Simulation summary

Mo2Se4SnTe2 (Cm, #8) was studied in optB88-vdW (remark: doubtful: it includes the strain energy of another functional's geometry), where its formation energy equals -0.24 eV per atom.

Within r2SCAN+U, Cr4F11O (P1, #1) is found to have a me* at 18° from the (010) plane normal of 20 m0.

Fe2MnAl (F-43m) was studied in DFT (r2SCAN), where its ε2 at 0.5 eV excluding the intraband (Drude) term equals 46, its ε2 at 0.75 eV excluding the intraband (Drude) term equals 31, its ε2 at 1 eV excluding the intraband (Drude) term equals 20, its ε2 at 1.25 eV excluding the intraband (Drude) term equals 18, its ε2 at 1.5 eV excluding the intraband (Drude) term equals 18 and its ε2 at 2 eV excluding the intraband (Drude) term equals 17.

Within DFT (r2SCAN), BaAgZnF7 (P21/c) is found to have an elastic constant C44 of 25.5 GPa, an elastic constant C55 of 25.4 GPa, an elastic constant C66 of 29.6 GPa, an elastic constant C15 of 2.9 GPa, an elastic constant C25 of -5.6 GPa and an elastic constant C35 of 5.5 GPa.

Within r2SCAN+rVV10, AsBr6K3 (P21/c, #14) is found to have an electron effective mass along the b axis of 1.1 m0, a me* at 14° from a of 2.5 m0 and an electron effective mass in a direction tilted 14 degrees from the perpendicular to the ab plane of 4.3 m0.

AgCd2InS4 (Cm, #8) was studied in N12, where its photon energy at which the absorption coefficient reaches 10 μm⁻¹ equals 2.949 eV, its reflectance R at λ = 589 nm equals 19.99 %, its real refractive index (589 nm) equals 2.588, its Im(ñ) at 589 nm equals 0.254, its real refractive index (193 nm) equals 2.171 and its Im(ñ) at 193 nm equals 1.489.

Within hybrid DFT (HSE06), O2Pb (I4/m, #87) (-4.5% [110] uniaxial strain) is found to have a lowest zone-center optical phonon frequency (negative if imaginary) of 48.76 cm⁻¹.

A ruthenium atom occupying a magnesium lattice site in C2Mg (P42/mnm, #136) (12.5% Ru substitution) was studied in PBEsol+DMFT, where its largest paramagnetic-state d-shell local moment at long times equals 0.036 μ_B and its highest instantaneous on-site magnetic moment of the d electrons equals 1.315 μ_B.

Pb3SnTe4 (R-3m, #166) was studied in DFT (r2SCAN), where its formation energy equals -0.45 eV per atom.

Within DFT-PBEsol, FeBi2 (I4/mcm) is found to have a bulk modulus B0 of 78 GPa.

L12 Ga3Sc was studied in DFT (r2SCAN), where its formation energy equals -0.51 eV per atom.

Within r2SCAN+DMFT at 600 K, N2Nb3 (R-3c, #167) is found to have a DMFT magnetic-ion character of the band-edge states (lesser of the two edge values, 0 if there is no gap or a broad band defines it) of 0.00 %.

Within DFT (r2SCAN), Co2Sc2Sn (C2/c, #15) is found to have a 3d-projected electron count per Sc site in the occupied bands of 1.9, a Sc 3d-band center vs. EF (occupied states) of -1.82 eV, a 3d-projected electron count per Co site in the occupied bands of 7.9, a Co 3d-band center vs. EF (occupied states) of -1.95 eV, a 5s-projected electron count per Sn site in the occupied bands of 1.4 and a Sn 5s-band center vs. EF (occupied states) of -8.23 eV.

Within HSE06 with spin–orbit coupling, As2CaMgSr (Cmc21, #36) is found to have an intrinsic Seebeck coefficient at 900 K with DOS scattering of -401 uV/K.

Within DFT (r2SCAN), Ba3GaIr2 (P21/c, #14) is found to have a worst-axis resistivity scaling figure of merit ρ0 × λ of 139 ×10⁻¹⁶ Ω m².

Within TASK, Bi2O5Pb (Cmc21, #36) is found to have a hole conductivity effective mass (directional harmonic mean) of 2.225 m0.

Within r2SCAN+rVV10, C16H16O3 (P-1) is found to have a distance to the convex hull of 347 meV atom⁻¹, a cohesive energy of 4.86 eV per atom and a theoretical density of 1.35 g/cm^3.

Within DFT (r2SCAN), O6Pb2SbTm (C2/m, #12) is found to have an average volume per atom of 14.0 Å³/atom.

Mn3RuSi4Y2 (P-4m2, #115) was studied in DFT (LDA), where its theoretical bandgap equals 0.00 eV.

A substitutional palladium dopant in Si-III (1-in-64 replacement) was studied in DFT (LDA) (remark: doubtful: it includes the strain energy of another functional's geometry), where its substitutional energy equals -0.29 eV.

C on S's site next to a vacancy of S in 2H-WS2 (P63/mmc) was studied in hybrid DFT (HSE06) (remark: shallow levels aren't counted), where its highest stable charge state q_max equals 0 e and its min. stable charge state equals -1 e.

BaZr0.25Ti0.75O3/PbHfO3 on NdScO3(001) was studied in a dielectric-dependent hybrid with spin–orbit coupling, where its hole barrier from BaZr0.25Ti0.75O3 into PbHfO3 equals -0.714 eV, its theoretical band gap of BaZr0.25Ti0.75O3 equals 3.432 eV and its theoretical band gap of PbHfO3 equals 3.099 eV.

Within hybrid DFT (HSE06), GdGeLiNi (F-43m, #216) is found to have a theoretical bandgap of 0.78 eV.

Within DFT (r2SCAN), AuGeSc (F-43m, #216) is found to have an elastic constant C11 of 147 GPa, an elastic constant C12 of 89.0 GPa and an elastic constant C44 of 62.2 GPa.